Computed values

RuAsSe [#14] / PBEsol+U / average volume per atom: 17 Å³ per atom
Pt$_2$Mg$_2$Ba [#139] / DFT (r2SCAN) / resistivity × MFP, worst axis: 24.1 ×10⁻¹⁶ Ω m²
AlRu$_7$ [#225] / SCAN / calculated band-gap energy: 0.0 eV
V$_2$NbBa$_3$O$_9$ [#8] / r2SCAN+U / stiffness matrix element C$_{44}$: 96.9 GPa / stiffness matrix element C$_{55}$: 94.5 GPa / stiffness matrix element C$_{66}$: 105 GPa / stiffness matrix element C$_{15}$: 13.1 GPa / stiffness matrix element C$_{25}$: -16.0 GPa / stiffness matrix element C$_{35}$: -0.7 GPa
ZrV6Ge6 [P6/mmm] / DFT (r2SCAN) / EFG V$_{zz}$ (Zr): -2.51 ×10²¹ V/m² / asymmetry parameter of the electric field gradient at Zr: 0.00 / magnitude of the Zr quadrupole coupling constant: 10.7 MHz / highest zero-field quadrupole resonance frequency of the Zr nuclei: 3.20 MHz / EFG V$_{zz}$ (V): -6.16 ×10²¹ V/m² / asymmetry parameter of the electric field gradient at V: 0.69
GeSe2 [P3121] / r2SCAN-L / average volume per atom: 27 Å³ per atom
Na2O [Pnma] / optB88-vdW / E$_{form}$: -1.5 eV per atom; vs expt.: Na2O (Fm-3m): formation enthalpy -415.2 kJ/mol, or -1.434 eV/atom (298 K)
Ir$_2$MnV [#123], point defect Ni$_\text{Ir}$, 1 of 16 replaced / r2SCAN+rVV10 (remark: doubtful: it includes the strain energy of another functional's geometry) / substitution energy E$_{sub}$: 0.6 eV
RuNiZr$_2$Sb$_2$ [#122] / DFT (r2SCAN) / K/G: 1.93 / speed of longitudinal sound waves: 5.43 km s⁻¹ / transverse wave speed c$_T$: 3.01 km s⁻¹ / v$_m$: 3.35 km s⁻¹ / characteristic Debye temperature Θ: 367 K / κ$_{ph}$,min: 0.86 W m-1 K-1
Hg$_2$RbO$_2$ [#2] / DFT (r2SCAN) / Hg–O nearest-neighbor distance: 2.01 angstrom / Rb–O nearest-neighbor distance: 2.73 angstrom
V$_2$WS$_2$Se$_4$ [#156] / PBEsol+DMFT / maximum long-time d-shell magnetic moment in the paramagnetic phase: 0.552 μ_B / largest instantaneous d-shell magnetic moment: 1.862 μ_B / mass enhancement m*/m: 1.566
La2MnIr3 [R-3m], Ru substituting for Ir, 1 in 12 / r2SCAN+rVV10 / D(E) averaged from about 0.4 eV below to about 0.4 eV above E$_F$: 0.660 states/eV per atom / spin polarization near E$_F$: -6.71 % / net spin magnetisation per cell: 14.09 μ_B / largest local magnetic moment (spin contribution): 3.710 μ_B
Ga$_2$CaBa$_2$As$_4$ [#12] / r2SCAN + spin-orbit coupling (remark: The undoped crystal's own electrons and holes change the coefficient by 10 μV/K or more up to 10¹⁸ per cm³ at 300 K, up to 10²⁰ at 600 K and up to 10²⁰ at 900 K, and the second set's often at heavier doping and lower temperature too. Those values, of which some even have their sign reversed, hang on the gap, and on giving electrons and holes the same relaxation time. r2SCAN usually makes a gap too narrow. HSE06 gives these bands a gap of 0.52 eV) / electrical conductivity per relaxation time σ/τ of the undoped material at 300 K: 0.054 ×10¹⁸ per Ω m s / electrical conductivity per relaxation time σ/τ of the undoped material at 600 K: 1.2 ×10¹⁸ per Ω m s / electrical conductivity per relaxation time σ/τ of the undoped material at 900 K: 4.3 ×10¹⁸ per Ω m s
SnInCuSe$_4$ [#82], at T = 300 K / r2SCAN+rVV10 / third-order anharmonic force in classically sampled thermal configurations as a percent of the harmonic force: 20 / percentage of the inverse lifetime of heat-carrying phonons due to four-phonon collisions: 14 / percentage contribution of tunneling to thermal conductivity: 2
Mg2Ge4TeS2Se3 [Cm] / hybrid DFT (HSE06) (remark: doubtful: it includes the strain energy of another functional's geometry) / mixing energy relative to Mg$_2$Ge$_4$S$_3$Se$_3$ and Mg$_2$Ge$_4$Te$_3$Se$_3$ in the Cm structure: 9.036 meV per atom
PaRhTlS$_3$ [#63] / DFT (r2SCAN) / free-carrier plasma frequency: 1.67 eV / root-mean-square Fermi velocity: 3.98 ×10⁵ m/s / bulk resistivity × electron mean free path: 71.1 ×10⁻¹⁶ Ω m² / minimum plasma frequency: 0.21 eV / ω$_p$,max: 2.85 eV / resistivity × MFP along the best axis: 24.4 ×10⁻¹⁶ Ω m²
SrMnTiP$_3$O$_{12}$ [#9] / r2SCAN+U / electron occupation of the 2p subshell per oxygen atom: 5.0 / centre of gravity of the occupied O 2p states with respect to the top of the valence band: -3.85 eV
V$_4$Zr$_9$S [#63] / DFT (r2SCAN) / density: 6.30 g/cm³
Fm-3m InTe(110) on P21/c TlAsS2(001) / r2SCAN+rVV10 (remark: this method failed a lab check: work of separation) / ideal work of separation: 0.319 J/m2
Co4TeO8 [P-1] / r2SCAN+U / Co–O nearest-neighbor distance: 1.88 angstrom / Te–O nearest-neighbor distance: 1.92 angstrom
CrNa$_2$RbO$_4$ [#121] / hybrid DFT (HSE06) / max. abs. magnetic moment per Cr atom (within atomic spheres): 0.80 μ_B
HgMg$_3$Se$_4$ [#31] / r2SCAN+rVV10 / magnesium phonon band centre: 249 cm⁻¹ / mercury phonon band centre: 59 cm⁻¹ / selenium phonon band centre: 137 cm⁻¹
PtLiTeO$_6$ [#163] / DFT (r2SCAN) / E$_{form}$: -1.0 eV per atom
Mn$_3$Na$_2$I$_2$Cl$_6$ [#166] / r2SCAN+U+rVV10 / Mn–Cl nearest-neighbor distance: 2.59 angstrom / Mn–I nearest-neighbor distance: 2.79 angstrom / Na–Cl nearest-neighbor distance: 2.94 angstrom
rhombohedral perovskite CuLaO$_3$, -3% [0001] uniaxial strain / PBEsol+D3(BJ) / D(E) averaged from about 0.2 eV below to about 0.2 eV above E$_F$: 0.270 states/eV per atom
2H-molybdenum sulfide selenide / r2SCAN and r2SCAN+rVV10 / static k value: 13
TiHfBa$_2$O$_6$ [#99], point defect Nb$_\text{Hf}$ / r2SCAN with HSE06 band edges / trap level E$_t$ − E$_v$ (0/-): 3.66 eV
Ru$_4$ZrSi$_3$ [#123] / DFT-LDA / average volume per atom: 13 Å³ per atom
VSnMg$_2$O$_6$ [#1] / r2SCAN+U / Bader partial charge averaged over Mg sites: 1.76 e / Bader partial charge averaged over Sn sites: 2.54 e / Bader partial charge averaged over V sites: 2.24 e / Bader partial charge averaged over O sites: -1.38 e
Na3SnCl6 [R3] / r2SCAN+rVV10 / average electron effective mass: 15.00 m0
CaLu2O4 [Pnma] / DFT (r2SCAN) / a-axis thermal pressure coefficient at 300 K: 4.4 MPa/K / compressive thermal stress along b per unit temperature rise in a fixed cell at 300 K: 4.6 MPa/K / c-axis thermal pressure coefficient at 300 K: 3.4 MPa/K
Bi$_2$GeO$_5$ [#36], point defect H$_\text{i}$ / r2SCAN with HSE06 band edges / trap level E$_t$ − E$_v$ (+/-): 3.03 eV / trap depth E$_c$ − E$_t$ (+/-): 0.73 eV